First-principles data

Pb2NiN2 (space group Fmmm) | PBEsol+DMFT | Sommerfeld coefficient γ: 13.930 mJ/(mol K²)
ZrNiAuSi2 (space group I-4m2) | PBEsol+DMFT | Sommerfeld coefficient γ: 4.345 mJ/(mol K²)
ScMgAuAl (space group F-43m) | r2SCAN meta-GGA | ΔE_hull: 118 meV/atom | cohesive energy (E_coh): 3.71 eV atom⁻¹ | Fermi-level density of states: 0.31 per eV per atom | unenhanced Sommerfeld coefficient γ: 2.96 mJ/(mol K²) | mass per unit volume: 6.58 g/cc | formation energy with SOC: -0.538 eV atom⁻¹
Cu3CdSbS5 (space group P-4) | PET-MAD, harmonic, at constant volume, on a structure that the potential relaxed and DFT didn't | constant-volume heat capacity CV at 298 K (MLIP, harmonic approximation): 230 J/(mol K)